Crystal & Space group & Method & Unit-cell volume (Z = 2) [Å³] \\
\hline
HfNbCGe & P$\bar{3}$m1, #164 & PET-OMAD-S (machine-learned potential) & 118.5 \\